RbH2SBr in Pmma by r2SCAN+rVV10 → centre-to-centre layer separation in the crystal 5.77 Å, shortest interatomic distance between layers 2.50 Å